When Si on Zr's site next to interstitial F in monoclinic ZrO2 (space group P21/c) is calculated with DFT-r2SCAN (remark: the host may rearrange around Si_Zr–F_i(0); Si_Zr–F_i can rearrange into a lower defect; the host may rearrange around F_i(0); F_i can rearrange into a lower defect), the binding energy (positive if they attract) (Si_Zr(0) + F_i(0) → Si_Zr–F_i(0)) is 0.87 eV.
When A-type yttrium oxide is calculated with GAM, the lowest optical phonon at the zone centre (negative if imaginary) is 128.7 cm⁻¹.
We ran r2SCAN+rVV10 on Rb2AuHCl6 (space group I4/mmm) and found that its electrons per atom (filled shells, Rb 4p) is 6.0, its band centre from the valence band top (filled shells, Rb 4p) is -9.02 eV, its electrons per atom (filled shells, Au 5d) is 9.0, its band centre from the valence band top (filled shells, Au 5d) is -3.75 eV, its electrons per atom (filled shells, H 1s) is 0.5 and its band centre from the valence band top (filled shells, H 1s) is -4.84 eV.
When tetragonal Co$_2$B (dicobalt boride) (space group I4/mcm) (T = 600 K) is calculated with DFT-r2SCAN, the frequency below which heat is carried (50%) is 106 cm-1 and the frequency below which heat is carried (90%) is 240 cm-1.
When orthorhombic AlAuLiCa (space group Cmc2$_1$) (in the unit cell of CaMgAuAl) is calculated with DFT-r2SCAN, the electron-phonon coupling constant λ is 0.349 and the electrons' mean free path at 300 K is 8.015 nm.
We ran revTPSS on cubic Os$_4$CeP$_{12}$ (space group Im$\bar{3}$) and found that its isotropic shear modulus is 123 GPa, its isotropic Young's modulus is 303 GPa, its isotropic Poisson's ratio is 0.232, its elastic constant C11 is 360 GPa, its elastic constant C12 is 102 GPa and its elastic constant C13 is 102 GPa.
When the (010) face of orthorhombic WAs$_2$ (tungsten diarsenide) (space group Cmc2$_1$) (11.7 Å thin film) is calculated with vdW-DF2, the density of states within about 0.2 eV of the Fermi level is 0.438 states/eV per atom.
We ran r2SCAN+U on trigonal PuAgSrCl$_6$ (space group P$\bar{3}$1c) and found that its volume is 29.2 Å³/atom.
We ran r2SCAN and HSE06 on Gd3YO6 (space group R-3) and found that its static dielectric constant is 13.2.
We ran r2SCAN+rVV10 on trigonal Al$_2$GaTlCl$_8$ (space group P$\bar{3}$m1) and found that its energy above hull is 76 meV/atom, its cohesive energy is 3.50 eV/atom, its density is 2.52 g/cm³ and its formation energy with spin-orbit coupling is -1.536 eV/atom.
We ran DFT-r2SCAN on SmCr₂Si₂ (space group No. 139) and found that its absorption of a small sphere in water (400 to 700 nm) is 12 μm²/μm³ and its absorption of a small sphere in water (700 to 1350 nm) is 5.3 μm²/μm³.
When LuMoGe (space group P-62m) is calculated with DFT-r2SCAN, the magnetic moment is 0.00 μB/atom.
We ran DD-RSH-CAM on the In$_{i}$ defect in rhombohedral WIn$_6$O$_{12}$ (space group R$\bar{3}$) (remark: further charges may be stable) and found that its zero phonon line (hole capture at charge +2) is 3.87 eV, its relaxation energy (hole capture at charge +2) is 1.09 eV, its mean phonon energy (hole capture at charge +2) is 75 meV, its lower bound on the Huang Rhys factor (hole capture at charge +2) is 14.5, its classical barrier to nonradiative capture (hole capture at charge +2) is 1.79 eV and its emission peak if radiative (hole capture at charge +2) is 2.79 eV.
We ran TM on orthorhombic In$_2$S$_2$Te (space group Immm) and found that its formation energy is -0.44 eV/atom.
We ran DFT-HSE06 on rhombohedral NiBi$_2$GeO$_6$ (space group R3) and found that its calculated band gap is 4.06 eV.
When AgLi2LaP2 (space group P-3m1) (+1.5% uniaxial strain along [0001]) is calculated with DFT-PBEsol, the energy relative to the unstrained cell is 1.468 meV/atom and the uniaxial stress, positive in tension is 1.793 GPa.